First-principles data

| compound | space group | case | functional | remark | result |
|---|---|---|---|---|---|
| BaCu₂As₂ | P4/nmm, #129 | +2.4% shear deformation between [001] and [100] | DFT-PBEsol | - | lowest optical phonon frequency at Γ (imaginary shown as negative) 52.22 1/cm |
| AgInSiSe₄ | I4̄, #82 | - | DFT-PBEsol | - | lowest optical phonon frequency at Γ (imaginary shown as negative) 47.24 1/cm |
| NaAgCdPbO₄ | I4̄, #82 | - | SevenNet-l3i5 (machine-learned potential) | - | lowest optical phonon frequency at Γ (imaginary shown as negative) 44.17 1/cm |
| ZrRh2Li | P4/mmm | +1.2% shear strain between [110] and [001] | DFT-r2SCAN | - | lowest optical phonon frequency at Γ (imaginary shown as negative) 120.2 1/cm |
| Mg₃Ta₂O₈ | R3̄m, #166 | - | DFT-PBEsol | - | lowest optical phonon frequency at Γ (imaginary shown as negative) 103.3 1/cm; average high-frequency dielectric constant 3.495; directionally averaged long-wavelength refractive index 1.869; ne − no 0.033 |
| Ti₄B₂PSe | P6̄m2, #187 | - | DFT-PBEsol | - | lowest optical phonon frequency at Γ (imaginary shown as negative) 143.9 1/cm; e-ph resistivity at 300 K (I ∥ ab) 28.27 micro-ohm cm; phonon-limited resistivity along the c axis at 300 K 43.07 micro-ohm cm; EPC constant λ 0.422; electronic mean free path ℓ at 300 K 4.399 nm |
| MgTaPt₆ | P4/mmm, #123 | - | DFT-HSE06 | - | lowest optical phonon frequency at Γ (imaginary shown as negative) 93.58 1/cm |
| rubidium tetrabromozincate (Rb₂ZnBr₄) | I4/mmm, #139 | - | DFT-HSE06 | - | lowest optical phonon frequency at Γ (imaginary shown as negative) -36.59 1/cm |
| BeCdHgS₃ | P3m1, #156 | - | PET-OMat-S (machine-learned potential) | - | lowest optical phonon frequency at Γ (imaginary shown as negative) 30.47 1/cm |
| GeBi2Te4 | R-3m | on the lattice of SnBi2Te4 | rVV10 | - | lowest optical phonon frequency at Γ (imaginary shown as negative) -39.56 1/cm |
| Fe₂Pd₃Cu | P4/mmm, #123 | - | EAM (force field) | - | lowest optical phonon frequency at Γ (imaginary shown as negative) 76.79 1/cm |
| titanium tin carbide (Ti₂SnC) | R3m, #160 | - | PET-OMat-S (machine-learned potential) | - | lowest optical phonon frequency at Γ (imaginary shown as negative) 103.1 1/cm |
| lonsdaleite-type tin | - | (0001) plane strained biaxially by -1.5% | WC | - | lowest optical phonon frequency at Γ (imaginary shown as negative) 26.91 1/cm |
| LiYTe₂ | P3̄m1, #164 | - | SG4 | - | lowest optical phonon frequency at Γ (imaginary shown as negative) 94.23 1/cm; average high-frequency dielectric constant 10.42; directionally averaged long-wavelength refractive index 3.228 |
| InGeS3 | C2/m | - | rVV10 | - | lowest optical phonon frequency at Γ (imaginary shown as negative) 29.96 1/cm |
| Au2WS4 | I-42m | - | rVV10 | - | lowest optical phonon frequency at Γ (imaginary shown as negative) 28.49 1/cm |
| Ba₂PtO₄ | Cmmm, #65 | - | SevenNet-l3i5 (machine-learned potential) | - | lowest optical phonon frequency at Γ (imaginary shown as negative) 66.79 1/cm |
| Mn₂AuGe | P4/mmm, #123 | - | AM05 | - | lowest optical phonon frequency at Γ (imaginary shown as negative) 108.5 1/cm |
| FeB-type titanium monosilicide | Pnma, #62 | (100) plane strained biaxially by +1.6% | DFT-PBEsol | - | lowest optical phonon frequency at Γ (imaginary shown as negative) 166.8 1/cm |
| Sc4RhIn | P4/mmm | - | DFT-r2SCAN | - | lowest optical phonon frequency at Γ (imaginary shown as negative) 79.06 1/cm |
| TiW | P4/nmm, #129 | - | DFT-r2SCAN | - | lowest optical phonon frequency at Γ (imaginary shown as negative) 126.6 1/cm |
| ordered ZnSe₀.₂₅S₀.₅Te₀.₂₅ | Cm, #8 | +3.6% strain along the [100] axis, no transverse cell relaxation | DFT-HSE06 | - | lowest optical phonon frequency at Γ (imaginary shown as negative) 56.66 1/cm |
| Ti₂Ta₂C₃ | C2/m, #12 | cell parameters taken from Cr₂Ta₂C₃ | DFT-r2SCAN | - | lowest optical phonon frequency at Γ (imaginary shown as negative) 141.2 1/cm |
| LaPdAsF | P4/nmm, #129 | - | PET-MAD-S 1.6 (machine-learned potential) | doubtful: it relaxed to a cell whose proportions differ from the given one's by over 8% | lowest optical phonon frequency at Γ (imaginary shown as negative) 76.07 1/cm |
| SrAgPO₄ | I4̄, #82 | cell parameters taken from CaAgPO₄ | r2SCAN+D3(BJ) | - | lowest optical phonon frequency at Γ (imaginary shown as negative) -92.53 1/cm; average high-frequency dielectric constant 2.699; directionally averaged long-wavelength refractive index 1.643; ne − no -0.020 |
| PbSi₅ | C2/m, #12 | +2.4% biaxial strain in (001), no Poisson relaxation | DFT-r2SCAN | - | lowest optical phonon frequency at Γ (imaginary shown as negative) 43.42 1/cm |
| ε-Ti2N | P42/mnm | -1.5% uniaxial strain along [110] | DFT-PBEsol | - | lowest optical phonon frequency at Γ (imaginary shown as negative) 78.04 1/cm |
| CsLiMgTe2 | I-4m2 | - | PET-MAD-S 1.6+D3(BJ) (machine-learned potential) | - | lowest optical phonon frequency at Γ (imaginary shown as negative) 53.15 1/cm |
| ZrSnSe₃Te | P3m1, #156 | cell parameters taken from ZrPtSe₃Te | r2SCAN+rVV10 | - | lowest optical phonon frequency at Γ (imaginary shown as negative) 34.28 1/cm |
| CaLaGa₄ | Imm2, #44 | - | DFT-PBEsol | - | lowest optical phonon frequency at Γ (imaginary shown as negative) 67.48 1/cm |
| aluminium sulfide (Al₂S₃) | R3̄c, #167 | at 4 GPa | DFT-PBEsol | - | lowest optical phonon frequency at Γ (imaginary shown as negative) 171.0 1/cm |
| Ba₂LuPO₆ | Fm3̄m, #225 | (001) plane strained biaxially by +1.6% | DFT-r2SCAN | - | lowest optical phonon frequency at Γ (imaginary shown as negative) 133.3 1/cm; average high-frequency dielectric constant 4.156; directionally averaged long-wavelength refractive index 2.039; ne − no -0.003 |